With r2SCAN, we obtain for CsLaTe2 (R3m) (+1.2% uniaxial strain along [11-20]) a strain energy of 0.655 meV/atom and a tension-positive uniaxial stress of 0.395 GPa.